First-principles data

formula & symmetry & case & functional & remark & result \\
\hline
tetragonal Ca$_2$RhPd$_3$Ge$_4$ & P$\bar{4}$m2, No. 115 & point defect Li$_\text{Pd}$ (5-fold site), 8.33% Li-doped & DFT (PBEsol) & - & DOS within ~0.4 eV of E$_F$ 0.436 states/eV per atom \\
orthorhombic Hf$_3$TaSiGe & Ama2, No. 40 & - & HSE06 hybrid DFT & - & DOS within ~0.4 eV of E$_F$ 0.328 states/eV per atom \\
orthorhombic V$_2$IrRh & Cmmm, No. 65 & 2/2 SL & MS1 & - & DOS within ~0.4 eV of E$_F$ 0.633 states/eV per atom \\
tetragonal Zr$_3$Fe$_2$Cu & P4/mmm, No. 123 & - & v2-sregTM & doubtful: the average over energy may be far from the value at the Fermi level itself, and can even change the other way & DOS within ~0.4 eV of E$_F$ 0.734 states/eV per atom \\
Pt2B & Fddd & neutral H interstitial, 24-atom cell & rev-vdW-DF2 & - & DOS within ~0.4 eV of E$_F$ 0.277 states/eV per atom \\
orthorhombic Hf$_3$Co$_2$Zr$_2$Si$_5$ & Pmm2, No. 25 & at the lattice parameters of Hf$_3$Co$_2$Pt$_2$Si$_5$ & DFT (PBEsol) & - & DOS within ~0.4 eV of E$_F$ 0.701 states/eV per atom; spin polarization P close to the Fermi level -8.59 %; highest spin magnetic moment among all atomic sites 0.605 μ_B \\
ZnIr2Sn2 & P-3m1 & neutral C interstitial, 30-atom cell & r2SCAN meta-GGA & - & DOS within ~0.4 eV of E$_F$ 0.279 states/eV per atom \\
trigonal Nb$_3$WSi$_2$C$_6$ & P3m1, No. 156 & - & r²SCAN+rVV10 & - & DOS within ~0.4 eV of E$_F$ 0.401 states/eV per atom \\
trigonal Ti$_5$NbN$_6$ & P$\bar{3}$m1, No. 164 & - & DFT (PBEsol) & - & DOS within ~0.4 eV of E$_F$ 0.423 states/eV per atom; modulus of rigidity (Hill average) 190.8 GPa; modulus of elasticity (Hill average) 473.8 GPa; elastic stiffness constant C$_{11}$ 541.1 GPa; elastic stiffness constant C$_{12}$ 168.3 GPa; elastic stiffness constant C$_{13}$ 204.5 GPa \\
Mg3Zr & P63/mmc & - & DFT-LDA & - & DOS within ~0.4 eV of E$_F$ 0.690 states/eV per atom \\
triclinic Co$_2$Cu$_2$Ni & P1, No. 1 & - & DFT (PBEsol) & - & DOS within ~0.4 eV of E$_F$ 1.037 states/eV per atom; spin polarization P close to the Fermi level -62.75 %; highest spin magnetic moment among all atomic sites 1.641 μ_B; ΔE vs. C2/m order 2.402 meV/atom \\
RuFe2Al3 & P4/mmm & neutral Fe-on-Ru antisite, 24-atom cell & DFT (PBEsol) & doubtful: it relaxed to a cell whose proportions differ from the given one's by over 8% & DOS within ~0.4 eV of E$_F$ 1.034 states/eV per atom; spin polarization P close to the Fermi level -52.53 %; cell spin magnetic moment 7.324 μ_B; highest spin magnetic moment among all atomic sites 1.303 μ_B \\